Li2PtGa2 (R-3m) | r²SCAN | imaginary dielectric function ε2 (interband only) at 3 eV: 8.4 | imaginary dielectric function ε2 (interband only) at 5 eV: 7.6
Ge4Te3Se (R3m) | r2SCAN+rVV10 | mean on-site force constant Φii of Ge: 64 N/m | mean on-site force constant Φii of Te: 77 N/m | mean on-site force constant Φii of Se: 79 N/m
Zn4GaAl4 (I4/mmm) | r²SCAN | distance between nearest zinc atoms: 2.71 Å | distance between nearest aluminum atoms: 2.76 Å | dNN(Ga–Al): 2.81 Å
La2FeZnO6 (R-3) | r2SCAN+rVV10 | maximum site-projected spin moment: 3.440 μ_B
MgZrPd2 (Cmcm) | r²SCAN | calculated band gap Eg: 0.0 eV
AlB3N4 (P-4m2) | G0W0+BSE | refractive index at 589 nm including excitonic effects: 2.151
CuInSeS (Cc), (1 1 0)-oriented surface, terminated by Se over In, from the bulk band edges | r²SCAN | CBM depth below vacuum: 4.8 eV
Ba3Pd4Si4 (Immm) | r²SCAN | Ba 5p orbital occupancy per atom: 6.0 | normalized first moment of the occupied Ba 5p projected density of states about EF: -13.37 eV | Pd 4d orbital occupancy per atom: 9.4 | normalized first moment of the occupied Pd 4d projected density of states about EF: -3.38 eV | Si 3p orbital occupancy per atom: 3.2 | normalized first moment of the occupied Si 3p projected density of states about EF: -2.65 eV